Li2TiBr6 [P-31m] by HSE06+D3 → unit cell volume 235.3 Å³, number of atoms in the cell 9, volume per atom 26.14 Å³
Y2Ga3Sn3 [Pmmm] by r2SCAN → unit cell volume 181.0 Å³, number of formula units Z 1, volume per atom 22.63 Å³
ZrMnGaC [P-6m2] by r2SCAN (remark: doubtful) → unit cell volume 114.0 Å³, number of formula units Z 2
Cd2Be2SeTe3 [P3m1] by r2SCAN → unit cell volume 217.8 Å³, number of formula units Z 1
A15 Ta3Au by rev-vdW-DF2 → unit cell volume 141.3 Å³, number of formula units Z 2
Zr3Rh2PdAl3 [P-62m] by LDA → unit cell volume (9 atoms) 149.3 Å³
Sc2CBr2 [P-3m1] by r2SCAN+D4 → unit cell volume 100.3 Å³, number of formula units Z 1, volume per atom 20.07 Å³
KMgAlWO6 [P312] by r2SCAN+rVV10 → unit cell volume (10 atoms) 141.2 Å³
ErScZr2Ru4 [P4/mmm] by r2SCAN → unit cell volume (8 atoms) 139.2 Å³
Sr2CaPt [Pnma] by r2SCAN → unit cell volume (16 atoms) 566.6 Å³, volume per atom 35.41 Å³
Y3CuIn2Al3 [P-62m] by BLYP → unit cell volume (9 atoms) 207.5 Å³
calcite-type aluminium orthoborate by r2SCAN → unit cell volume (hexagonal axes) 237.1 Å³, number of atoms in the cell 30
Mg3Lu4Al [P4/mmm] by AM05 → unit cell volume 190.2 Å³, number of formula units Z 1
Cs3Mo2Cl9 [P63/mmc] by r2SCAN+U+rVV10 → unit cell volume 817.6 Å³, number of formula units Z 2
BaTe3 (barium tritelluride) [Cmcm] by r2SCAN → unit cell volume 667.9 Å³, number of atoms in the cell 16
Mn3N [P6322] by MACE-MPA-0 (machine-learned potential) → unit cell volume (8 atoms) 78.32 Å³, volume per atom 9.790 Å³
RbGa6Ge [R-3m] by r2SCAN+rVV10 → unit cell volume (hexagonal axes) 1084 Å³, number of atoms in the cell 48
TlVO3 (thallium(I) metavanadate) [P2_1/c] by r2SCAN → unit cell volume (Z = 4) 333.8 Å³
KBiHf2O6 [Amm2] by PBEsol → unit cell volume (Z = 2) 278.4 Å³, volume per atom 13.92 Å³
MoB (molybdenum monoboride) [I4_1/amd] by PET-OMat-S (machine-learned potential) → unit cell volume (16 atoms) 166.1 Å³, volume per atom 10.38 Å³
CdBeSSe [P3m1] by PBE → unit cell volume 171.9 Å³, number of formula units Z 2
AgGeI3 [P3m1] by r2SCAN+D4 → unit cell volume 178.8 Å³, number of atoms in the cell 5
TiNiGe [Pnma] by AM05 → unit cell volume (12 atoms) 162.2 Å³
CrCl2 (chromium dichloride) [Cmc2_1] by r2SCAN+D3(BJ) (remark: not the ground state) → unit cell volume (12 atoms) 272.2 Å³, volume per atom 22.69 Å³